HSE12s predicts that a sheet of PdSe6I2 has a CBM depth below vacuum of 4.3 eV.
r2SCAN meta-GGA predicts that the (001) surface of CuAu-ordered GaAlAs2 (P-4m2) (ending in half a plane of Ga over As, from the bulk band edges) has a CBM depth below vacuum of 3.6 eV.
r2SCAN+rVV10 gives the (010) surface plane of Zn(NO3)2·2H2O (P21/c, monoclinic) (O termination above O, N, H, half a plane of O, H and Zn, from the bulk band edges) a CBM depth below vacuum of 3.6 eV.
r2SCAN meta-GGA predicts that the (01-12) surface plane of Co2Sn3Te3 (R-3, rhombohedral) (half a plane of Sn termination above Te, from the bulk band edges) has a CBM depth below vacuum of 3.9 eV.